Calculated properties

* CsRbBi2O4 [C2]: HSE06 computed band gap 3.26 eV
* Ti₄Nb₄Al [Fmmm]: r2SCAN computed band gap 0.00 eV
* Cs₂TiBr₅I [I4mm]: HSE06 computed band gap 2.34 eV
* C₆H₈N₃S₅Re [P1̄]: HSE06+D3(BJ) computed band gap 2.24 eV
* Ba₂NBr [R3̄m]: HSE06 computed band gap 1.91 eV
* LuScTl₂Se₄ [P2/m]: PBE0 computed band gap 1.82 eV
* CsH₂As [C2]: HISS+SOC computed band gap 2.55 eV
* Zr₂Ni₆Ga [P3̄m1]: r2SCAN computed band gap 0.00 eV
* LiThBr₅ [C2/c]: r2SCAN+rVV10 computed band gap 4.15 eV
* Fe₄Co₃ [R3̄m]: r2SCAN computed band gap 0.00 eV
* CaSiP₂O₈ [C2/c]: PBEsol computed band gap 5.69 eV
* FeNi₃Al₄ [P4/mmm], under biaxial strain of -2.4% in the (100) plane: LDA computed band gap 0.00 eV
* C₁₀H₄N₂S₂ [P2₁/c], under biaxial strain of +3% in the (010) plane: LDA computed band gap 1.88 eV
* Gd0.625Y0.375TaO4 [C2/c], random alloy: HSE06 computed band gap 5.72 eV
* bixbyite-type thulium(III) sulfide: HSE06 (remark: 4f levels left out) computed band gap 3.19 eV [experiment: Tm2S3 (cubic): band gap = 2.43 eV]
* La₃Ga₃Al₂SnO₁₄ [P321]: GW (G0W0 from r2SCAN) computed band gap 6.26 eV
* TaRu₃Ge₂ [P4/mmm]: r2SCAN computed band gap 0.00 eV
* Ir₂GaAl [P4/mmm], at the lattice parameters of Co₂GaAl: r2SCAN+rVV10 computed band gap 0.00 eV
* Al₂SbAs [P6̄m2], (1,1) superlattice: sX-LDA computed band gap 0.00 eV
* Tl₃InZr₂O₁₀ [Pmn2₁]: HSE06 computed band gap 1.87 eV
* Y₂MgSn₂ [P4/mbm]: r2SCAN computed band gap 0.00 eV
* LiTl(CN)4 [P-43m]: HSE06 computed band gap 7.69 eV
* silver(III) oxide (Ag₂O₃) [Fdd2], +3% uniaxial deformation along [001]: r2SCAN computed band gap 0.72 eV
* gallium(III) telluride (Ga₂Te₃) [Imm2]: HSE06 computed band gap 0.95 eV [experiment: Ga2Te3 (sphalerite, F-43m): band gap = 1.35 eV (298 K)]